MgMnPd6 (P4/mmm) by r2SCAN meta-GGA -> magnetic moment 0.00 μB/atom
Zr6AuTe2 (P-62m) by r2SCAN meta-GGA -> bare Drude plasma energy 2.51 eV, minimum principal-axis bare plasma energy ħω_p,min 1.15 eV, lowest plasmon energy ħω_pl 17.04 eV, α_s (opaque sample) 43 %, visible light transmittance of a 10 nm film 23 %, hyperbolic window width 0.00 eV